Computed values

HSE06 run on Ga2S3 (P-3m1) finished: calculated direct band gap = 2.80 eV; vs experiment: Ga2S3 (Cc): band gap 3.2 eV
HSE06 run on RhPuF6 (R-3) finished: calculated bandgap = 2.5 eV
PBEsol+DMFT at 600 K run on orthorhombic CaNbO3 finished: DMFT magnetic-ion character of the band-edge states (lesser of the two edge values, 0 if there is no gap or a broad band defines it) = 0.00 %
r2SCAN run on Ag5Au2Zn4 (C2/m) finished: Fermi-level DOS including spin-orbit effects = 0.24 per eV per atom
r2SCAN run on Mg3Rh4Ge (P4/mmm) finished: principal EFG component Vzz at the Rh site = 1.31 ×10²¹ V/m², ηQ(Rh) = 0.68, principal EFG component Vzz at the Ge site = 0.82 ×10²¹ V/m², ηQ(Ge) = 0.00, absolute value of eQV_zz/h at the germanium nucleus = 3.86 MHz, max. NQR freq. (Ge) = 0.644 MHz
r²SCAN+rVV10 run on CdSiAs2(110) [I-42d] on top of InSb(110) [F-43m] finished: ideal work of separation = 0.661 J/m2, shortest nearest-neighbour distance across the interface = 2.63 angstrom, interface dipole barrier = 0.367 eV
vdW-DF-cx run on Ti2FeIr (P4/mmm) finished: electronic DOS in a window of about ±0.4 eV centered on the Fermi energy = 0.773 states/eV per atom, spin polarization around the Fermi energy = 31.39 %, maximum spin magnetic moment on a single atom = 0.893 Bohr magnetons
r²SCAN + SOC run on SbSF (Pnma) finished: SOC-induced valence-band spin splitting = 0.00 meV, spin-splitting parameter α of the valence band = 0.00 eV Å, spin splitting ΔCB = 0.00 meV, CB spin-splitting coefficient α = 0.00 eV Å
r²SCAN+rVV10 with HSE06 band edges run on Fm-3m RbH(100) on R3m MoS2(0001) finished: valence-band edge of RbH above that of MoS2 = 0.710 eV, conduction-band edge of RbH above that of MoS2 = 3.20 eV
r2SCAN run on Ca2Cu2Al (C2/c) finished: shear modulus G = 23.8 GPa, E-modulus = 62.1 GPa, Poisson's ratio ν = 0.30, theoretical density = 3.69 g/cm^3, bulk modulus B = 52.4 GPa, universal anisotropy index (5G_V/GR + KV/KR − 6) = 0.50
PBEsol run on Ba2InO3F (P4/nmm) (remark: without LO-TO splitting) finished: highest Γ-point phonon frequency = 579 cm-1
r2SCAN run on VMo4Al (C2/m) finished: number of electrons in occupied 3d states per V atom = 3.8, vanadium 3d band centre (filled states only, Fermi level at zero) = -1.74 eV, number of electrons in occupied 4d states per Mo atom = 5.3, molybdenum 4d band centre (filled states only, Fermi level at zero) = -2.30 eV, number of electrons in occupied 3p states per Al atom = 2.2, aluminum 3p band centre (filled states only, Fermi level at zero) = -3.00 eV
r2SCAN run on CuBeAlO3 (R3m), temperature: 300, grain: 20 finished: lattice contribution to the thermal conductivity at 300 K, maximized over direction (Boltzmann equation, r2SCAN functional) = 73.62 W/(m K), κL (avg., isotopically pure, 300 K, r2SCAN-BTE) = 70.76 W/(m K), proportion of heat-carrying phonon scattering due to four-phonon interactions in an r2SCAN BTE calculation at 300 K = 6.6 %, r2SCAN BTE mean free path Λ50 at 50% thermal conductivity accumulation at 300 K = 66.9 nm, r2SCAN phonon thermal conductivity in the a direction at 300 K from Boltzmann transport theory = 73.62 W/(m K), κ_lat,b (300 K, BTE, r2SCAN) = 73.62 W/(m K)
r2SCAN run on Co2Ni5Pd5 (C2/m) finished: logarithmic volume derivative of the magnetic moment = 0.46, bulk modulus B = 190 GPa
r²SCAN+rVV10 run on CdGaAlS4 (I-4) finished: theoretical density = 3.59 g/cm^3, energy relative to competing phases = 1 meV per atom, E_coh = 3.91 eV atom⁻¹
r2SCAN run on Pt3Cu4Au2 (C2/m) finished: 450 nm reflectance = 56 %, 550 nm reflectance = 63 %, 633 nm reflectance = 66 %, 650 nm reflectance = 66 %